Computed values

When YHSe [P-6m2, no. 187] is calculated with r2SCAN+rVV10, the modulus of elasticity in shear is 70 GPa and the elastic modulus (E) is 166 GPa.